Calculated properties

ScNO₄ (space group I4₁/amd)
functional: MACE-MPA-0 (machine-learned potential)
volume of the unit cell: 239.7 Å³
number of formula units Z: 4

CBrAs (space group R3m)
functional: HSE06+D3
cell volume V (hexagonal axes, Z = 3): 303.8 Å³

Li₃NaRb₂Cs₂S₄ (space group Fmm2)
functional: AM05
cell volume: 1253 Å³
number of formula units Z: 4

PtAcSi (space group I4₁md)
functional: r2SCAN meta-GGA
unit cell volume (12 atoms): 285.5 Å³

AlCuPtNi (space group F4̄3m)
functional: r2SCAN meta-GGA
volume of the unit cell: 202.1 Å³
number of formula units Z: 4
volume per atom: 12.63 Å³

TaCoNiAl (space group F-43m)
functional: BLYP
unit cell volume (Z = 4): 219.6 Å³

Lu₃GeSe₂ (space group Immm)
functional: r2SCAN+rVV10
unit-cell volume (Z = 2): 271.8 Å³
volume per atom: 22.65 Å³

InAg₂SbO₅ (space group P4mm)
functional: r2SCAN meta-GGA
unit cell volume (9 atoms): 129.7 Å³

GaInP₂ (space group P3m1)
functional: GFN1-xTB (tight binding)
cell volume: 193.2 Å³
number of formula units Z: 2

Al₄Bi₄Ba₇O₇ (space group P3̄1c)
functional: r2SCAN meta-GGA
unit-cell volume (Z = 2): 1242 Å³
volume per atom: 28.22 Å³

rutile-type MnF₂
functional: rVV10
unit cell volume: 79.74 Å³
number of atoms in the cell: 6
volume per atom: 13.29 Å³

NbRu3 (space group Pmm2)
functional: r2SCAN meta-GGA
cell volume: 58.11 Å³
number of atoms in the cell: 4

VPd₂LaO₆ (space group P1̄)
functional: r2SCAN meta-GGA
cell volume V (20 atoms): 288.2 Å³

Mg2HfSnO6 (space group P4/mmm)
functional: SevenNet-0 (machine-learned potential)
cell volume: 132.3 Å³
number of atoms in the cell: 10

CrTiAs (space group Pnma)
functional: r2SCAN meta-GGA
unit cell volume: 179.4 Å³
number of formula units Z: 4

Au₇CoSi₂ (space group I4/mmm)
functional: DFT (PBEsol)
unit cell volume: 335.4 Å³
number of atoms in the cell: 20
volume per atom: 16.77 Å³

MoSTe (space group P3m1)
functional: BEEF-vdW
cell volume (Z = 3): 205.6 Å³

TlNaO (space group Pnma)
functional: r2SCAN+rVV10
volume of the conventional unit cell: 230.3 Å³
number of atoms in the cell: 12
volume per atom: 19.19 Å³

CoSb₂O₆ (space group P4₂/mnm)
functional: r2SCAN+U+rVV10
cell volume (Z = 2): 202.0 Å³

AlGa₃PAs₃ (space group P3m1)
functional: PET-OMat-S+D3(BJ) (machine-learned potential)
unit cell volume: 177.6 Å³
number of formula units Z: 1

ZrNTe (space group P4/nmm)
functional: r2SCAN meta-GGA
unit cell volume: 137.1 Å³
number of atoms in the cell: 6
volume per atom: 22.85 Å³

Pt₂Mo (space group Immm)
functional: MEAM (force field)
cell volume V (Z = 2): 89.28 Å³

Nb₅Si₃ (space group I4/mcm)
functional: r2SCAN meta-GGA
cell volume V (Z = 4): 515.5 Å³
volume per atom: 16.11 Å³

Co₃Sc₂Si (space group P6₃/mmc)
functional: r2SCAN meta-GGA
volume of the unit cell (Z = 2): 166.1 Å³
volume per atom: 13.84 Å³

SrTm2O4 (space group Pnma)
functional: r2SCAN meta-GGA
unit-cell volume: 391.4 Å³
number of atoms in the cell: 28
volume per atom: 13.98 Å³

In₄HgPd (space group P4/mmm)
functional: DFT (PBEsol)
unit cell volume (6 atoms): 142.9 Å³
volume per atom: 23.81 Å³

Cu2CdSiSe4 (space group I-42m)
functional: DFT (PBEsol)
unit cell volume: 350.6 Å³
number of atoms in the cell: 16

Mn2RhPd (space group Fm-3m)
functional: DFT (PBE)
unit cell volume: 232.3 Å³
number of formula units Z: 4
volume per atom: 14.52 Å³

PuCs₅O₆ (space group C2/m)
functional: r2SCAN+U
cell volume V (24 atoms): 564.7 Å³
volume per atom: 23.53 Å³

Al₂InNAs₂ (space group P3m1)
functional: PET-OMat-S (machine-learned potential)
unit cell volume: 246.1 Å³
number of formula units Z: 2

Sn₂Ti₅C₃ (space group R3̄m)
functional: r2SCAN meta-GGA
unit cell volume (hexagonal axes, Z = 3): 417.0 Å³

SnRuPa (space group C2/m)
functional: r2SCAN meta-GGA
conventional cell volume: 278.0 Å³
number of formula units Z: 4
volume per atom: 23.17 Å³